Simulation summary

Q: What does r²SCAN give for elpasolite Rb2NaAlF6?
A: The crystallographic density D_x is 3.93 g cm⁻³, the energy relative to competing phases is -53 meV/atom and the cohesive energy per atom is 4.60 eV/atom.

Q: What does HSE06 give for Zn2(SeO3)Cl2 (Pccn)?
A: The calculated minimum vertical gap between the valence and conduction bands is 5.67 eV.

Task: estimate the HISS result for KN(NH2) (C2/m).
Answer: calculated HISS band gap 3.68 eV and calculated HISS minimum direct gap minus fundamental gap 0.26 eV

Q: What does r2SCAN+rVV10 give for Cs2TlYCl6 (Fm-3m)?
A: The net spin moment is 0.00 μB/atom.

Q: What does HSE06 give for LiVWO6 (R3)?
A: The calculated bandgap is 3.90 eV.

Q: What does PBE give for TaAgCo2 (P4/mmm)?
A: The lowest zone-centre optic mode frequency (negative when imaginary) is 96.59 cm-1.

Task: estimate the PET-MAD, harmonic (on a structure that the potential relaxed and DFT didn't) result for NaHg4F5 (Pmn21).
Answer: lowest zone-center optical phonon frequency (MLIP, imaginary shown as negative) 15 cm-1, highest Γ-point phonon frequency without LO-TO splitting (machine-learning potential) 434 cm-1, lowest phonon frequency at cell-doubling wavevectors from a machine-learning potential (negative if imaginary) -42 cm-1, wavenumber of the largest imaginary mode from a machine-learned force field (written as negative, 0 if absent) -42 cm-1 and maximum phonon frequency (machine-learning potential) 434 cm-1

Task: estimate the MACE-MPA-0 (machine-learned potential) result for CoNi3Al4Si4 (Cm) ((2,2) superlattice).
Answer: volume 14.0 A^3/atom